In$_{4}$SnS$_{3}$ (I4/mmm, #139); PBEsol; conventional cell volume (Z = 2): 367.6 Å³; volume per atom: 22.97 Å³
TiNbMoCo (Imm2, #44); PET-OMat-S (machine-learned potential); conventional cell volume (8 atoms): 122.5 Å³
BiMoN3 (R3c); r²SCAN; conventional cell volume (hexagonal axes, Z = 6): 399.3 Å³
Mo$_{3}$Te$_{2}$Se$_{7}$Br$_{10}$ (P-1, #2); r²SCAN+rVV10; conventional cell volume: 1364 Å³; number of formula units Z: 2